{"compound": "CuCdVO4", "space_group": "Cmcm", "method": "r2SCAN+U", "unit-cell volume (Z = 4) [Å³]": 351.1}